Simulation summary

[r2SCAN meta-GGA] La₄CoCu (space group P2₁/m, No. 11): magnitude of e²qQ/h at the Cu site = 24.2 MHz, frequency of the uppermost Cu NQR line = 12.3 MHz
[r2SCAN meta-GGA] Mg₂Ga₃Al₂ (space group P1̄, No. 2): elastic stiffness C11 = 76.2 GPa, elastic stiffness C12 = 51.7 GPa, elastic stiffness C13 = 49.6 GPa, elastic stiffness C22 = 76.3 GPa, elastic stiffness C23 = 57.5 GPa, elastic stiffness C33 = 72.0 GPa